Computed values

HSE06 gives trigonal Mn$_3$Ag$_6$Cl$_{14}$ (P3, #143) a calculated energy gap for one spin direction of 4.19 eV.
HSE06 predicts that rhombohedral Ni$_3$FeSn$_2$P$_6$O$_{24}$ (R3, #146) has a calculated energy gap for one spin direction of 3.72 eV.
HSE06 gives monoclinic Mn$_4$AgLa$_3$O$_{12}$ (P2, #3) a calculated energy gap for one spin direction of 3.63 eV.
HSE06 gives tetragonal VFeSe$_2$ (P$\bar{4}$m2, #115) a calculated energy gap for one spin direction of 2.26 eV.
HSE06 predicts that rhombohedral Pu$_3$AgTl$_4$S$_8$ (R$\bar{3}$m, #166) has a calculated energy gap for one spin direction of 2.31 eV.
HSE06 gives monoclinic PuCa$_2$SrTe$_4$ (P2/m, #10) a calculated energy gap for one spin direction of 2.26 eV.
HSE06 gives Na3Ca(BO3)2 (P-3m1) a calculated energy gap for one spin direction of 5.11 eV.
HSE06 gives trigonal NiAg$_2$Rb$_3$Cl$_8$ (P$\bar{3}$m1, #164) a calculated energy gap for one spin direction of 3.41 eV.
HSE06 predicts that orthorhombic PuMn$_2$S$_4$ (Cmcm, #63) has a calculated energy gap for one spin direction of 2.02 eV.
HSE06 predicts that MnIn2SbSe6 (C2/c) has a calculated energy gap for one spin direction of 1.78 eV.
HSE06 gives monoclinic MnSe$_2$Br (C2/m, #12) a calculated energy gap for one spin direction of 1.93 eV.
HSE06 predicts that triclinic Cu$_4$MgGa$_2$Al$_2$O$_{20}$As$_4$ (P1, #1) has a calculated energy gap for one spin direction of 2.71 eV.
HSE06 gives hexagonal CuSrOSe (P6$_3$mc, #186) a calculated energy gap for one spin direction of 3.13 eV.
HSE06 predicts that Sr12Fe8O27 (P-1) has a calculated energy gap for one spin direction of 2.31 eV.
HSE06 gives cubic PtCo$_5$S$_8$ (F$\bar{4}$3m, #216) a calculated energy gap for one spin direction of 1.29 eV.
HSE06 gives cubic TaCa$_6$O$_8$ (Fm$\bar{3}$m, #225) a calculated energy gap for one spin direction of 5.77 eV.